Formula & Space group & System & Theory & Remark & Result \\
\hline
Ba2Mg3GaSn4 & P-4m2 & - & r²SCAN & - & distance to the convex hull 41 meV per atom; cohesive energy 3.02 eV/atom; DOS at the Fermi level 0.25 per eV per atom; γ_band 5.8 mJ/(mol K²); mass per unit volume 5.14 g/cm^3; ΔEf with SOC -0.511 eV/atom \\
Mn2O3F & No. 5 & - & r²SCAN+U & - & distance to the convex hull 44 meV per atom; DOS at the Fermi level 0.17 per eV per atom; γ_band 2.40 mJ/(mol K²); mass per unit volume 4.87 g/cm^3 \\
HgBeTe2 & I-42d & - & r²SCAN+rVV10 & - & heat capacity Cv at 50 K 43.2 J/(mol K); heat capacity Cv at 100 K 65.2 J/(mol K); heat capacity Cv at 200 K 83.6 J/(mol K); heat capacity Cv at 298 K 90.8 J/(mol K); heat capacity Cv at 600 K 97.2 J/(mol K); heat capacity Cv at 1000 K 98.8 J/(mol K) \\
Ag2RuF8 & C2/m & - & r²SCAN & - & distance to the convex hull 42 meV per atom; cohesive energy 3.40 eV/atom; DOS at the Fermi level 0.10 per eV per atom; γ_band 2.5 mJ/(mol K²); mass per unit volume 4.72 g/cm^3 \\
AlCo2O4 & No. 74 & - & r²SCAN+U & - & heat capacity Cv at 50 K 7.0 J/(mol K); heat capacity Cv at 100 K 30.8 J/(mol K); heat capacity Cv at 200 K 84.0 J/(mol K); heat capacity Cv at 298 K 119.7 J/(mol K); heat capacity Cv at 600 K 157.5 J/(mol K); heat capacity Cv at 1000 K 168.0 J/(mol K) \\
ZnAuMg2 & No. 11 & - & r²SCAN & - & distance to the convex hull 31 meV per atom; cohesive energy 2.46 eV/atom; DOS at the Fermi level 0.29 per eV per atom; γ_band 2.76 mJ/(mol K²); mass per unit volume 7.17 g/cm^3; ΔEf with SOC -0.390 eV/atom \\
AlBiSe & No. 11 & - & r²SCAN+rVV10 & - & vibrational entropy at 50 K 24.6 J/(mol K); vibrational entropy at 100 K 51.6 J/(mol K); vibrational entropy at 200 K 91.2 J/(mol K); vibrational entropy at 298 K 117.9 J/(mol K); vibrational entropy at 600 K 168.3 J/(mol K); vibrational entropy at 1000 K 206.1 J/(mol K) \\
La3Au7Si4 & C2/m & - & r²SCAN & - & distance to the convex hull 75 meV per atom; cohesive energy 4.53 eV/atom; DOS at the Fermi level 0.37 per eV per atom; γ_band 12.2 mJ/(mol K²); mass per unit volume 11.18 g/cm^3; ΔEf with SOC -0.665 eV/atom \\
Au4Y3La2 & No. 14 & - & r²SCAN & - & distance to the convex hull 24 meV per atom; cohesive energy 4.59 eV/atom; DOS at the Fermi level 1.01 per eV per atom; γ_band 21.42 mJ/(mol K²); mass per unit volume 9.23 g/cm^3; ΔEf with SOC -0.863 eV/atom \\
Co2P2O7 & No. 14 & - & r²SCAN+U & - & vibrational entropy at 50 K 12 J/(mol K); vibrational entropy at 100 K 46 J/(mol K); vibrational entropy at 200 K 120 J/(mol K); vibrational entropy at 298 K 185 J/(mol K); vibrational entropy at 600 K 332 J/(mol K); vibrational entropy at 1000 K 460 J/(mol K) \\
Sn6Ni6Mg & No. 191 & - & r²SCAN & - & distance to the convex hull 91 meV per atom; cohesive energy 3.92 eV/atom; DOS at the Fermi level 0.50 per eV per atom; γ_band 15.2 mJ/(mol K²); mass per unit volume 8.58 g/cm^3; ΔEf with SOC -0.132 eV/atom \\
V6CO2 & No. 162 & on the lattice of Ti6CO2 & PBEsol+DMFT & - & Sommerfeld coefficient γ 30.987 mJ/(mol K²) \\
Co3Rh & No. 221 & - & PBEsol+DMFT & - & Sommerfeld coefficient γ 46.92 mJ/(mol K²) \\
Au3Nb & No. 123 & - & PBEsol+DMFT & - & Sommerfeld coefficient γ 6.168 mJ/(mol K²) \\
CaTiB2O6 & No. 148 & - & harmonic phonons in HSE06 (as a correction to r²SCAN's) & - & phonon entropy at 298 K calculated with the HSE06 hybrid functional 142 J/(mol K); CV (298 K, harmonic, HSE06) 156 J/(mol K); HSE06 ratio of the top to the bottom of the first phonon gap (1 if gapless) 1.18; highest Γ-point phonon frequency without LO-TO splitting (HSE06) 1249 cm-1; frequency of the most unstable phonon mode in HSE06 (negative, or 0 if all modes are stable) 0 cm-1; lowest zone-center optical phonon frequency (HSE06, imaginary shown as negative) 179 cm-1 \\
Cu4Ge & No. 87 & - & r²SCAN & - & distance to the convex hull 20 meV per atom; cohesive energy 3.87 eV/atom; DOS at the Fermi level 0.25 per eV per atom; γ_band 2.95 mJ/(mol K²); mass per unit volume 8.92 g/cm^3 \\
KCsP & No. 164 & - & r²SCAN+rVV10 & - & distance to the convex hull 70 meV per atom; cohesive energy 2.13 eV/atom; DOS at the Fermi level 0.68 per eV per atom; γ_band 4.77 mJ/(mol K²); mass per unit volume 2.33 g/cm^3 \\
Au8Mg2Sb & No. 12 & - & r²SCAN & - & distance to the convex hull 76 meV per atom; cohesive energy 3.27 eV/atom; DOS at the Fermi level 0.30 per eV per atom; γ_band 7.7 mJ/(mol K²); mass per unit volume 14.5 g/cm^3; ΔEf with SOC -0.231 eV/atom \\
V5Te4 & No. 12 & - & r²SCAN & - & heat capacity Cv at 50 K 63.0 J/(mol K); heat capacity Cv at 100 K 144.0 J/(mol K); heat capacity Cv at 200 K 198.0 J/(mol K); heat capacity Cv at 298 K 211.5 J/(mol K); heat capacity Cv at 600 K 221.4 J/(mol K); heat capacity Cv at 1000 K 223.2 J/(mol K) \\
Sn4Ir3CoMg4 & No. 121 & - & PBEsol+DMFT & - & Sommerfeld coefficient γ 17.32 mJ/(mol K²) \\
Sn2Ni3Zr2 & No. 160 & - & r²SCAN & - & distance to the convex hull 82 meV per atom; cohesive energy 5.12 eV/atom; DOS at the Fermi level 0.42 per eV per atom; γ_band 6.93 mJ/(mol K²); mass per unit volume 8.31 g/cm^3; ΔEf with SOC -0.566 eV/atom \\
non-crystalline tungsten-silicon-phosphorus (55 at.% W, 21 at.% Si and 24 at.% P) & - & - & r²SCAN & a learned potential made the glass & DOS at the Fermi level 0.46 per eV per atom; bare linear-in-T coefficient of the electronic specific heat 1.3 ×10⁻⁴ k_B/K per atom \\
WFe5 & P-62m & - & PBEsol+DMFT & - & Sommerfeld coefficient γ 26.430 mJ/(mol K²) \\
L12 TiIr3 & Pm-3m & (111) surface, 8.9 Å film & PBEsol+DMFT & - & Sommerfeld coefficient γ 14.532 mJ/(mol K²) \\